formula & space group & theory & result \\
\hline
Al2 Pd1 Zr1 & No. 63 & r²SCAN & closest Pd–Al contact distance 2.51 Å; closest Zr–Pd contact distance 2.78 Å \\
Ba1 H1 P1 Sr1 & No. 38 & r²SCAN+rVV10 & closest Sr–H contact distance 2.52 Å; closest Ba–H contact distance 2.95 Å; closest Sr–P contact distance 2.95 Å \\
Ba3 O12 Re2 Sr1 Yb2 & No. 8 & r²SCAN & closest Re–O contact distance 1.94 Å; closest Yb–O contact distance 2.20 Å; closest Sr–O contact distance 2.73 Å; closest Ba–O contact distance 2.77 Å \\
Mg6 Pt1 Rh5 & No. 71 & r²SCAN & closest Mg–Rh contact distance 2.67 Å; closest Mg–Pt contact distance 2.70 Å \\
Hf5CN4 & I4/m & r²SCAN & closest Hf–C contact distance 2.25 Å; closest Hf–N contact distance 2.26 Å \\
barium tetragermanate (BaGe4O9) & No. 150 & r²SCAN & closest Ge–O contact distance 1.74 Å; closest Ba–O contact distance 2.73 Å \\
Ag1 Te6 W6 & No. 12 & r²SCAN+rVV10 & closest W–W contact distance 2.64 Å; closest W–Te contact distance 2.83 Å; closest Ag–Te contact distance 2.89 Å \\
Li5 Mn6 O12 & No. 1 & r²SCAN+U & closest Mn–O contact distance 1.88 Å; closest Li–O contact distance 1.98 Å \\
In2 Mg8 Sb1 & No. 12 & r²SCAN & closest Mg–In contact distance 3.08 Å; closest Mg–Sb contact distance 3.17 Å \\
Cl1 Cs1 Eu1 I2 & No. 127 & r²SCAN+rVV10 & closest Eu–Cl contact distance 2.77 Å; closest Eu–I contact distance 3.18 Å; closest Cs–I contact distance 4.07 Å \\
Mg7 Sn5 & No. 12 & r²SCAN & closest Mg–Sn contact distance 2.81 Å \\
Ag2 Au5 Pd5 & No. 12 & r²SCAN & closest Pd–Ag contact distance 2.82 Å; closest Pd–Au contact distance 2.82 Å \\
tin sesquiselenide (Sn2Se3) & No. 62 & r²SCAN+rVV10 & closest Sn–Se contact distance 2.65 Å \\
Ge2 Ni9 S2 & No. 119 & r²SCAN & closest Ni–S contact distance 2.19 Å; closest Ni–Ge contact distance 2.47 Å; closest Ni–Ni contact distance 2.48 Å \\
Mo2 Si5 Ti4 & No. 72 & r²SCAN & closest Mo–Si contact distance 2.43 Å; closest Si–Si contact distance 2.47 Å; closest Ti–Ti contact distance 2.51 Å; closest Ti–Si contact distance 2.53 Å \\
Al1 Au3 La2 & No. 25 & r²SCAN & closest Au–Al contact distance 2.57 Å; closest Au–Au contact distance 2.82 Å; closest La–Au contact distance 3.19 Å \\
H8 Li3 Re1 & No. 121 & r²SCAN & closest Re–H contact distance 1.69 Å; closest Li–H contact distance 1.93 Å \\
Sr3Zn2In & P4/mmm & r²SCAN & closest Sr–Zn contact distance 3.36 Å; closest Sr–In contact distance 3.49 Å \\
L12 TaRh3 & - & r²SCAN & closest Ta–Rh contact distance 2.73 Å \\
Rh5 Ru1 Zr6 & No. 65 & r²SCAN & closest Zr–Rh contact distance 2.77 Å; closest Zr–Ru contact distance 2.83 Å \\
Al5 Pt4 Y2 & No. 69 & r²SCAN & closest Pt–Al contact distance 2.50 Å; closest Y–Pt contact distance 3.07 Å \\
Ag1 Cl8 H2 Pt1 & No. 12 & r²SCAN+rVV10 & closest H–Cl contact distance 1.32 Å; closest Pt–Cl contact distance 2.33 Å; closest Ag–Cl contact distance 2.48 Å \\
Cs2Li14Pb3O14 & Immm & r²SCAN & closest Li–O contact distance 1.91 Å; closest Pb–O contact distance 2.15 Å; closest Cs–O contact distance 3.14 Å \\
Br6 Cs3 U1 & No. 14 & r²SCAN+U & closest U–Br contact distance 2.92 Å; closest Cs–Br contact distance 3.54 Å \\